Simulation summary

[PET-OMat, harmonic, on a structure that the potential relaxed and DFT didn't] monoclinic Sc2IrO5 (C2/c): minimum optical mode frequency at Γ from a machine-learning force field (MLFF, imaginary modes negative) = 112 cm^-1, highest zone-centre mode wavenumber from an ML force field neglecting LO/TO splitting = 639 cm^-1, lowest cell-doubling zone-boundary phonon frequency (MLIP, imaginary modes shown as negative) = 54 cm^-1, imaginary soft-mode frequency from an ML potential (most negative value, 0 if none) = 0 cm^-1, phonon ω_max (MLIP) = 661 cm^-1, first moment of the normalised phonon DOS from a machine-learned potential = 349 cm^-1
[PET-MAD, harmonic, on a structure that the potential relaxed and DFT didn't] cubic NbRu (Pm-3m): minimum optical mode frequency at Γ from a machine-learning force field (MLFF, imaginary modes negative) = 177 cm^-1, highest zone-centre mode wavenumber from an ML force field neglecting LO/TO splitting = 177 cm^-1, lowest cell-doubling zone-boundary phonon frequency (MLIP, imaginary modes shown as negative) = 86 cm^-1, imaginary soft-mode frequency from an ML potential (most negative value, 0 if none) = 0 cm^-1, phonon ω_max (MLIP) = 219 cm^-1, first moment of the normalised phonon DOS from a machine-learned potential = 138 cm^-1